Calculated properties

DFT-LDA gives Ag2GaFeTe4 in I-4 a unit cell volume (Z = 2) of 438.0 Å³ and a volume per atom of 27.38 Å³.
r²SCAN predicts that Nb10Ge6S in P-31m has a unit cell volume of 279.6 Å³, a number of atoms in the cell of 17 and a volume per atom of 16.45 Å³.
GGA-PBEsol gives CaFeMnP2 in I-4m2 a unit cell volume of 141.2 Å³ and a number of atoms in the cell of 10.
r²SCAN gives HfZr5N3 in Cmmm a volume of the conventional unit cell (Z = 4) of 576.0 Å³.
r2SCAN+U predicts that Pb2CoPuO6 in C2/m has a volume of the unit cell (Z = 2) of 279.8 Å³ and a volume per atom of 13.99 Å³.
SevenNet-0+D3(BJ) (machine-learned potential) gives MoSeTe in R3m a cell volume (hexagonal axes, 9 atoms) of 201.4 Å³ and a volume per atom of 22.38 Å³.
rVV10 gives C4H9AsO4S in Pc a volume of the unit cell (Z = 2) of 424.2 Å³.
r²SCAN gives Ba3RhSe5 in P6_3/mcm a cell volume (18 atoms) of 509.9 Å³.
r2SCAN+U gives K6Cu2O5 in C2/m a unit cell volume (26 atoms) of 501.0 Å³.
r²SCAN gives Ti2CrIr2CuGa2 in Fmm2 a volume of the conventional unit cell of 893.9 Å³ and a number of atoms in the cell of 64.
rVV10 gives C26H12S8 in P-1 a unit cell volume of 1154 Å³ and a number of formula units Z of 2.
r²SCAN gives Ca12Ni2Pb3 in I4/mmm a conventional cell volume of 1048 Å³ and a number of atoms in the cell of 34.
r²SCAN predicts that KMgAuSe2 in P2/c has a volume of the unit cell (10 atoms) of 277.4 Å³.
HSE gives HgMg2SeSTe in Cm a volume of the conventional unit cell (Z = 6) of 1009 Å³ and a volume per atom of 28.03 Å³.
vdW-DF2 predicts that SrPb4Se2S3 in Immm has a unit cell volume (20 atoms) of 616.1 Å³.
r2SCANh gives DyFeO3 in Pnma a unit-cell volume of 222.4 Å³, a number of atoms in the cell of 20 and a volume per atom of 11.12 Å³.
GGA-PBEsol predicts that Na2PbBr4 in C2/m has a unit-cell volume of 433.6 Å³, a number of formula units Z of 2 and a volume per atom of 30.97 Å³.
r2SCAN+rVV10 predicts that CsRbRu2S4 in Cm has a volume of the unit cell of 422.1 Å³, a number of formula units Z of 2 and a volume per atom of 26.38 Å³.
r²SCAN predicts that Ag(SO2)(AsF6) in P21/c has a conventional cell volume of 633.2 Å³ and a number of atoms in the cell of 44.
r²SCAN predicts that Na2GaBO4 in I-4 has a cell volume V of 169.5 Å³, a number of atoms in the cell of 16 and a volume per atom of 10.59 Å³.
GGA-PBEsol predicts that Hf2IrNi in P4/mmm has a cell volume of 64.66 Å³ and a number of formula units Z of 1.
r²SCAN predicts that ZrRu2O5 in Pmn2_1 has a unit-cell volume (Z = 10) of 926.4 Å³.
LAK gives HfPd2Al in P63/mmc a volume of the conventional unit cell of 139.5 Å³, a number of atoms in the cell of 8 and a volume per atom of 17.43 Å³.
GGA-PBEsol gives cubic zinc telluride a unit-cell volume of 223.3 Å³, a number of formula units Z of 4 and a volume per atom of 27.91 Å³.